hexagonal LaGa₂ (P6/mmm); DFT-r2SCAN; minimum over directions of the r2SCAN phonon-limited resistivity ρ at room temperature 44.23 μΩ-cm; maximum-to-minimum directional resistivity ratio from the r²SCAN functional 2.09; Ziman resistivity ρe-ph at T = 77 K 11.33 μΩ-cm; phonon-limited (1/ρ)(dρ/dT) at room temperature from r2SCAN 0.34 % per K; r2SCAN Drude scattering time τ at room temperature 6.2 fs; plasma energy ħω_p (r2SCAN) 3.84 eV
tetragonal Na₂PdH₂ (I4/mmm); DFT-r2SCAN; minimum over directions of the r2SCAN phonon-limited resistivity ρ at room temperature 25.34 μΩ-cm; maximum-to-minimum directional resistivity ratio from the r²SCAN functional 13.28; electrical resistivity due to phonon scattering at 77 K, calculated with Ziman's formula and the r2SCAN functional 4.54 μΩ-cm; phonon-limited (1/ρ)(dρ/dT) at room temperature from r2SCAN 0.499 % per K; Drude transport lifetime τtr at room temperature 47.0 fs; plasma energy ħω_p (r2SCAN) 1.69 eV
rhombohedral LiPd₂Cu (R3̄m); DFT-r2SCAN; minimum over directions of the r2SCAN phonon-limited resistivity ρ at room temperature 3.23 μΩ-cm; maximum-to-minimum directional resistivity ratio from the r²SCAN functional 3.66; electrical resistivity due to phonon scattering at 77 K, calculated with Ziman's formula and the r2SCAN functional 0.67 μΩ-cm; phonon-limited (1/ρ)(dρ/dT) at room temperature from r2SCAN 0.365 % per K; r2SCAN Drude scattering time τ at room temperature 29.9 fs; plasma energy ħω_p (r2SCAN) 6.20 eV
MAX-phase Ti₂GaN; DFT-r2SCAN; minimum over directions of the r2SCAN phonon-limited resistivity ρ at room temperature 21.00 μΩ-cm; maximum-to-minimum directional resistivity ratio from the r²SCAN functional 1.15; Ziman resistivity ρe-ph at T = 77 K 2.10 μΩ-cm; phonon-limited (1/ρ)(dρ/dT) at room temperature from r2SCAN 0.42 % per K; r2SCAN Drude scattering time τ at room temperature 15.7 fs; plasma energy ħω_p (r2SCAN) 3.77 eV
monoclinic ScRhPd₂H₂ (C2); DFT-r2SCAN; minimum over directions of the r2SCAN phonon-limited resistivity ρ at room temperature 15.08 μΩ-cm; maximum-to-minimum directional resistivity ratio from the r²SCAN functional 1.42; electrical resistivity due to phonon scattering at 77 K, calculated with Ziman's formula and the r2SCAN functional 2.69 μΩ-cm; phonon-limited TCR at room temperature 0.42 % per K; r2SCAN Drude scattering time τ at room temperature 21.0 fs; plasma energy ħω_p (r2SCAN) 3.53 eV
LiSc4Ru2Al (P4/mmm); DFT-r2SCAN; minimum over directions of the r2SCAN phonon-limited resistivity ρ at room temperature 12.07 μΩ-cm; maximum-to-minimum directional resistivity ratio from the r²SCAN functional 1.97; Ziman resistivity ρe-ph at T = 77 K 2.30 μΩ-cm; phonon-limited (1/ρ)(dρ/dT) at room temperature from r2SCAN 0.38 % per K; r2SCAN Drude scattering time τ at room temperature 14.3 fs; plasma energy ħω_p (r2SCAN) 4.37 eV
trigonal LiOs₂Be₇Si₂ (P3m1); DFT-r2SCAN; minimum over directions of the r2SCAN phonon-limited resistivity ρ at room temperature 30.93 μΩ-cm; maximum-to-minimum directional resistivity ratio from the r²SCAN functional 3.25; electrical resistivity due to phonon scattering at 77 K, calculated with Ziman's formula and the r2SCAN functional 3.44 μΩ-cm; phonon-limited TCR at room temperature 0.464 % per K; r2SCAN Drude scattering time τ at room temperature 14.0 fs; plasma energy ħω_p (r2SCAN) 2.95 eV
orthorhombic NbTc₂Ge (Cmcm); DFT-r2SCAN; minimum over directions of the r2SCAN phonon-limited resistivity ρ at room temperature 26.52 μΩ-cm
hexagonal PdRhO₂ (P6₃/mmc); DFT-r2SCAN; minimum over directions of the r2SCAN phonon-limited resistivity ρ at room temperature 9.83 μΩ-cm; maximum-to-minimum directional resistivity ratio from the r²SCAN functional 120.69; electrical resistivity due to phonon scattering at 77 K, calculated with Ziman's formula and the r2SCAN functional 2.80 μΩ-cm; phonon-limited (1/ρ)(dρ/dT) at room temperature from r2SCAN 0.36 % per K; r2SCAN Drude scattering time τ at room temperature 29.9 fs; plasma energy ħω_p (r2SCAN) 3.34 eV
orthorhombic TaH (tantalum monohydride) (Cccm); DFT-r2SCAN; minimum over directions of the r2SCAN phonon-limited resistivity ρ at room temperature 7.91 μΩ-cm
trigonal CoNiBeSi₂ (P3m1); DFT-r2SCAN; minimum over directions of the r2SCAN phonon-limited resistivity ρ at room temperature 6.23 μΩ-cm; maximum-to-minimum directional resistivity ratio from the r²SCAN functional 1.54; electrical resistivity due to phonon scattering at 77 K, calculated with Ziman's formula and the r2SCAN functional 0.46 μΩ-cm; phonon-limited TCR at room temperature 0.44 % per K; r2SCAN Drude scattering time τ at room temperature 27.8 fs; plasma energy ħω_p (r2SCAN) 4.99 eV
hexagonal NaSr₃N (P6₃/mmc); DFT-r2SCAN; minimum over directions of the r2SCAN phonon-limited resistivity ρ at room temperature 11.94 μΩ-cm; maximum-to-minimum directional resistivity ratio from the r²SCAN functional 2.01; electrical resistivity due to phonon scattering at 77 K, calculated with Ziman's formula and the r2SCAN functional 3.45 μΩ-cm; phonon-limited (1/ρ)(dρ/dT) at room temperature from r2SCAN 0.36 % per K; Drude transport lifetime τtr at room temperature 30.4 fs; plasma energy ħω_p (r2SCAN) 2.99 eV